Formula & Space group & System & Theory & Remark & Result \\
\hline
LaY7O12 & C2/c & Mg on Y's site, site 4b at 0 0.5 0 & r2SCAN with HSE06 band edges & - & unpaired electrons (charge +1) 0.00; unpaired electrons (charge 0) 1; unpaired electrons (charge -1) 0.00 \\
2H-WS2 & P63/mmc & Si-on-W substitution (Si_W) & r2SCAN+rVV10 with HSE06 band edges & - & unpaired electrons (charge -1) 1; unpaired electrons (charge -2) 0.00 \\
Li2PdO2 & Immm & F-on-O substitution (F_O) & r2SCAN with HSE06 band edges & - & unpaired electrons (charge +1) 0.00; unpaired electrons (charge 0) 1; unpaired electrons (charge -1) 0.00 \\
type-II clathrate Ge & Fd-3m & Al on Ge's site, site 96g at 0.07 0.07 0.37 & r2SCAN with HSE06 band edges & - & unpaired electrons (charge 0) 1; unpaired electrons (charge -1) 0.00 \\
Zn4O(AsO4)2 & P21/c & interstitial O & r2SCAN with HSE06 band edges & - & unpaired electrons (charge +1) 1; unpaired electrons (charge 0) 0.00; unpaired electrons (charge -1) 1; unpaired electrons (charge -2) 0.00 \\
A-type Y2O3 & P-3m1 & interstitial Y & r2SCAN with HSE06 band edges & - & unpaired electrons (charge +3) 0.00; unpaired electrons (charge +2) 1; unpaired electrons (charge +1) 2; unpaired electrons (charge 0) 1; unpaired electrons (charge -1) 0.00 \\
PdF4 & Fdd2 & O-on-F substitution (O_F), site multiplicity 16, Wyckoff letter b, coordinates 0.11, 0.09, 0.26 & r2SCAN with HSE06 band edges & - & unpaired electrons (charge +1) 0.00; unpaired electrons (charge 0) 1; unpaired electrons (charge -1) 0.00 \\
c-In2O3 & - & Zn-on-In substitution (Zn_In), on the 24d position, fractional coordinates 0.28, 0, 0.25 & r2SCAN with HSE06 band edges & - & unpaired electrons (charge +2) 1; unpaired electrons (charge +1) 0.00; unpaired electrons (charge 0) 1; unpaired electrons (charge -1) 0.00 \\
Ca5ZnO6 & C2/m & missing O atom (v_O), Wyckoff 8j, x = 0.24, y = 0.34, z = 0.75 & r2SCAN with HSE06 band edges & further charges may be stable & unpaired electrons (charge +2) 0.00; unpaired electrons (charge +1) 1; unpaired electrons (charge 0) 0.00 \\
BeZnSi2P4 & I-4 & As-on-Si substitution (As_Si), 2d site at (0, 0.5, 0.75) & r2SCAN with HSE06 band edges & - & unpaired electrons (charge +1) 0.00; unpaired electrons (charge 0) 1 \\
La2ZnPdO6 & P21/c & F on O's site, site 4e at 0.34 0.21 0.05 & r2SCAN with HSE06 band edges & - & unpaired electrons (charge +1) 0.00; unpaired electrons (charge 0) 1 \\
Cs3Bi2Br9 & P-3m1 & Pb on Bi's site & r2SCAN+rVV10 with HSE06 band edges & - & unpaired electrons (charge +1) 0.00; unpaired electrons (charge 0) 1; unpaired electrons (charge -1) 0.00 \\
Mg4Nb2O9 & P-3c1 & Cl-on-O substitution (Cl_O), Wyckoff site 12g, x = 0.03, y = 0.35, z = 0.92 & r2SCAN with HSE06 band edges & - & unpaired electrons (charge +1) 0.00; unpaired electrons (charge 0) 1; unpaired electrons (charge -1) 0.00 \\
Sr5Ti2N6 & C2/c & missing Ti atom (v_Ti) & r2SCAN with HSE06 band edges & further charges may be stable & unpaired electrons (charge +2) 0.00; unpaired electrons (charge -1) 1; unpaired electrons (charge -2) 0.00; unpaired electrons (charge -4) 0.00 \\
CaGeSiO5 & C2/c & N-on-O substitution (N_O), 8f site, fractional coordinates 0.19, 0.43, 0.91 & r2SCAN with HSE06 band edges & further charges may be stable & unpaired electrons (charge +3) 0.00; unpaired electrons (charge 0) 1; unpaired electrons (charge -1) 0.00 \\
B-Ta2O5 & - & W interstitial (W_i) & r2SCAN with HSE06 band edges & further charges may be stable & unpaired electrons (charge +6) 0.00; unpaired electrons (charge +5) 1; unpaired electrons (charge +4) 0.00; unpaired electrons (charge +2) 0.00; unpaired electrons (charge +1) 1; unpaired electrons (charge 0) 0.00 \\